Crystal, Symmetry, Theory, Remark, Result
AgCuBr2, R3m, PET-OMAD-S (machine-learned potential), -, "conventional cell volume (hexagonal axes, Z = 3) 298.5 Å³"
Sc2GaN3, I4/mmm, HSE, -, unit cell volume 129.7 Å³; number of formula units Z 2
RbFeSiO4, P63, GGA-PBE, -, unit cell volume (Z = 2) 234.1 Å³
MgCdAl4O8, F-43m, PET-MAD-S 1.6 (machine-learned potential), -, conventional cell volume 559.4 Å³; number of formula units Z 4
Pr2(I2O6)(IO3)4, P21/c, r²SCAN, -, volume of the unit cell (52 atoms) 816.9 Å³
BaPt2In, R-3m, HSEsol+SOC, -, volume of the unit cell (hexagonal axes) 302.9 Å³; number of atoms in the cell 12
Tl3YAs2O6, P-3m1, r²SCAN, -, conventional cell volume 221.3 Å³; number of formula units Z 1; volume per atom 18.44 Å³
YInNb2O8, P2, GGA-PBEsol, -, volume of the conventional unit cell 147.1 Å³; number of atoms in the cell 12
KPt2S3, R-3m, r²SCAN, -, unit cell volume (hexagonal axes) 835.6 Å³; number of atoms in the cell 36
Nb10Sn7, P-31m, PET-OMat-S (machine-learned potential), -, unit-cell volume 339.0 Å³; number of atoms in the cell 17
GeSb2Te4, I-4m2, GGA-PBEsol, -, unit cell volume 430.4 Å³; number of formula units Z 2
RbAlHf2S5O, Amm2, SevenNet-l3i5+D3(BJ) (machine-learned potential), -, conventional cell volume 451.7 Å³; number of formula units Z 2
TaNbTe8, P422, PET-MAD-S 1.6 (machine-learned potential), -, cell volume (10 atoms) 303.5 Å³; volume per atom 30.35 Å³
Ga5P3Sb2, R3m, r²SCAN, -, unit cell volume (hexagonal axes) 705.9 Å³; number of formula units Z 3
GdCoPb5, P4/mmm, HSE, -, unit-cell volume 192.1 Å³; number of formula units Z 1; volume per atom 27.44 Å³
Rb2NiCl5, I4mm, GGA-PBEsol, -, cell volume V 453.9 Å³; number of atoms in the cell 16
CoCuCrS4, P222, DFT-LDA, doubtful, unit-cell volume (7 atoms) 125.7 Å³
Ag2PtO3, C2/m, HSE, -, unit cell volume 333.1 Å³; number of formula units Z 4
Pb31GeSe32, R3m, r2SCAN+rVV10, -, volume of the unit cell (hexagonal axes) 5556 Å³; number of formula units Z 3; volume per atom 28.94 Å³
Hg5STe4, I4/mmm, PET-OMat-S (machine-learned potential), -, cell volume (20 atoms) 560.7 Å³
InBNAs, Amm2, PET-OMat-S+D3(BJ) (machine-learned potential), -, conventional cell volume (Z = 2) 156.4 Å³
Pd2Ge, P4/nmm, PET-MAD-S 1.6 (machine-learned potential), -, cell volume V 92.74 Å³; number of atoms in the cell 6; volume per atom 15.46 Å³
(NH4)2C4N12, C2/m, r2SCAN+rVV10, -, conventional cell volume (52 atoms) 498.7 Å³
Ge2N2O, Cmc21, MACE-MPA-0 (machine-learned potential), -, unit-cell volume (20 atoms) 283.2 Å³